{"formula": "HfIn2Mg", "sg": "P4/mmm", "xc": "DFT (r2SCAN)", "cell volume (4 atoms) [Å³]": 87.36}
{"formula": "Ba2IO5", "sg": "C2", "xc": "DFT (r2SCAN)", "cell volume (16 atoms) [Å³]": 336.9}
{"formula": "BrGeN", "sg": "C2", "xc": "r2SCAN+rVV10", "cell volume (36 atoms) [Å³]": 796.7}
{"formula": "AlCu4", "sg": "C2/m", "xc": "DFT (PBEsol)", "cell volume [Å³]": 118.3, "number of formula units Z": 2}
{"formula": "Al3PbTe4", "sg": "P-3m1", "xc": "r2SCAN+rVV10", "cell volume (Z = 2) [Å³]": 529.4}
{"formula": "IrRhRuZr", "sg": "Pmmm", "xc": "DFT (PBEsol)", "cell volume (4 atoms) [Å³]": 60.07, "volume per atom [Å³]": 15.02}
{"formula": "V2B3", "sg": "Cmcm", "xc": "MACE-MPA-0 (machine-learned potential)", "cell volume (20 atoms) [Å³]": 167.3, "volume per atom [Å³]": 8.363}
{"formula": "PbS2Sn", "sg": "P2_1/m", "xc": "r2SCAN+rVV10", "cell volume (8 atoms) [Å³]": 202.7}